Simulation summary

crystal  space group  functional  result
monoclinic Al3PdSc6  P2_1/m  DFT (r2SCAN)  resistivity times mean free path along worst axis 47.7 ×10⁻¹⁶ Ω m²; spin polarisation of current -1 %
hexagonal LaSi6Y2  P6/mmm  DFT (r2SCAN)  resistivity times mean free path along worst axis 14.5 ×10⁻¹⁶ Ω m²
monoclinic C3Nb2Si3Ta4  C2/c  DFT (r2SCAN)  resistivity times mean free path along worst axis 19.3 ×10⁻¹⁶ Ω m²
orthorhombic ordered LaTe0.2S0.8  Immm  r2SCAN+rVV10  resistivity times mean free path along worst axis 16.7 ×10⁻¹⁶ Ω m²
AuGaSi  C2/m  DFT (r2SCAN)  resistivity times mean free path along worst axis 21.3 ×10⁻¹⁶ Ω m²
monoclinic Ca3Cu3Pt  C2/m  DFT (r2SCAN)  resistivity times mean free path along worst axis 35.4 ×10⁻¹⁶ Ω m²
tetragonal ErMn12  I-4m2  DFT (r2SCAN)  resistivity times mean free path along worst axis 138 ×10⁻¹⁶ Ω m²
trigonal CuGaPt  P3m1  DFT (r2SCAN)  resistivity times mean free path along worst axis 18.7 ×10⁻¹⁶ Ω m²
CsNp2F8  C2/m  r2SCAN+U  resistivity times mean free path along worst axis 172 ×10⁻¹⁶ Ω m²; spin polarisation of current 100 %
trigonal N3W2  P3_1  DFT (r2SCAN)  resistivity times mean free path along worst axis 438 ×10⁻¹⁶ Ω m²
monoclinic CaIn2Pd2  P2_1/m  DFT (r2SCAN)  resistivity times mean free path along worst axis 25.9 ×10⁻¹⁶ Ω m²
AgTa2Te4  Pm  r2SCAN+rVV10  resistivity times mean free path along worst axis 69.6 ×10⁻¹⁶ Ω m²
triclinic Au3Pd2Zn  P-1  DFT (r2SCAN)  resistivity times mean free path along worst axis 13.5 ×10⁻¹⁶ Ω m²
tetragonal CoSiTa4  I422  DFT (r2SCAN)  resistivity times mean free path along worst axis 22.6 ×10⁻¹⁶ Ω m²
Sr2MgIr3Sn4  P-4m2  DFT (r2SCAN)  resistivity times mean free path along worst axis 34.9 ×10⁻¹⁶ Ω m²
tetragonal Ir3La2RhSn4  P-4m2  DFT (r2SCAN)  resistivity times mean free path along worst axis 48.6 ×10⁻¹⁶ Ω m²